DFT results

When CaTeF6 (space group Fm-3m) is calculated with r2SCAN meta-GGA, the E_f is -2.88 eV/atom.

When trigonal SrPdPt₂Si₂ (space group P3̄m1) is calculated with r2SCAN meta-GGA, the mean Sr Bader volume is 18.8 Å3, the mean Pd Bader volume is 15.1 Å3, the mean Pt Bader volume is 25.4 Å3 and the mean Si Bader volume is 13.3 Å3.

We ran HSE06 hybrid DFT on Ba2PdO3 (space group Immm) and found that its net magnetic moment μ is 0.00 Bohr magnetons per atom.

We ran r²SCAN+rVV10 with HSE06 band edges on HoRh(110) (Pm3̄m) deposited on AlN(112̄0) (P6₃mc), fit 2 (remark: this method failed a lab check: a barrier's change between two metals on one substrate; 4f levels left out) and found that its n-SBH is 2.45 eV and its p-SBH is 3.19 eV.

We ran r²SCAN+rVV10 on Bi2O2ClBr (space group P4mm) and found that its reciprocal of the direction-averaged inverse hole effective mass is 1.324 m₀.

We ran DFT (PBEsol) on tetragonal Ti₂W₂CN (space group I4̄m2) and found that its DOS within ~0.2 eV of EF is 0.714 states/eV per atom, its Hill-averaged shear modulus GH is 98.89 GPa, its Young's modulus (Voigt–Reuss–Hill average) is 260.1 GPa, its second-order elastic constant C11 is 468.7 GPa, its second-order elastic constant C12 is 210.4 GPa and its second-order elastic constant C13 is 148.8 GPa.

When half-Heusler ZrIrSb is calculated with r2SCAN meta-GGA, the frequency of the strongest IR mode is 169 1/cm, the intensity of the strongest IR band is 458 km/mol, the total IR intensity is 788 km/mol and the frequency of the highest polar LO mode is 225 1/cm.

When monoclinic CaCeGeO₅ (space group C2/c) is calculated with r2SCAN meta-GGA, the energy above the hull (EAH) is 103 meV atom⁻¹, the cohesive energy is 5.89 eV/atom and the density is 4.70 g/cm³.